Computed values

[LDA against the same mixture relaxed again] Co11Ga in P-3m1, No. 164, compare: mixture: energy in LDA above the mixture of its competing phases = 25 meV per atom
[HSEsol] Ge6MoZr2 in C222, No. 21: calculated band gap = 0.00 eV
[r2SCAN+rVV10] hexagonal NbN (10-11)/orthorhombic Sr2Sn (001): shortest distance across = 2.74 Å, interface dipole = 1.08 eV
[DFT (r2SCAN)] Ca3PdAg8 in R3m: field gradient Vzz (Pd) = -0.54 ×10²¹ V/m², field gradient's asymmetry (Pd) = 0.00, quadrupole coupling size (Pd) = 8.57 MHz, highest NQR line (Pd) = 2.57 MHz